DFT results

| Crystal | Space group | Functional | Result |
|---|---|---|---|
| Li4AgH3 | I4mm | vdW-DF3-opt2 | volume of the conventional unit cell (Z = 2) 163.5 Å³ |
| Zr2RuPtSb2 | I-42d | r2SCAN | volume of the conventional unit cell 509.8 Å³; number of formula units Z 4 |
| β-RuP4 | P-1 | BLYP | volume of the conventional unit cell (Z = 3) 250.8 Å³ |
| SrCa2(PO4)2 | R-3m | HSE06 | volume of the conventional unit cell (hexagonal axes, Z = 3) 463.3 Å³ |
| K2InPuO6 | Fm-3m | r2SCAN+U | volume of the conventional unit cell 575.2 Å³; number of atoms in the cell 40; volume per atom 14.38 Å³ |
| ZnBeGe2N4 | Pc | r2SCAN | volume of the conventional unit cell 164.8 Å³; number of atoms in the cell 16 |
| RuAl7 | P4/mmm | AM05 | volume of the conventional unit cell (Z = 1) 120.7 Å³ |
| Co3RhSi2 | R-3m | r2SCAN | volume of the conventional unit cell (hexagonal axes, 72 atoms) 834.5 Å³ |
| ordered ZnSe0.25S0.75 | P-43m | AM05 | volume of the conventional unit cell 164.4 Å³; number of atoms in the cell 8 |
| BeCdSn2P4 | I-4 | PET-OMAD-S (machine-learned potential) | volume of the conventional unit cell (16 atoms) 353.7 Å³; volume per atom 22.11 Å³ |
| RbLiSe | P4/nmm | PET-OMAD-S (machine-learned potential) | volume of the conventional unit cell 154.7 Å³; number of atoms in the cell 6 |
| YAlSi2 | P-3m1 | PBEsol | volume of the conventional unit cell (8 atoms) 153.4 Å³ |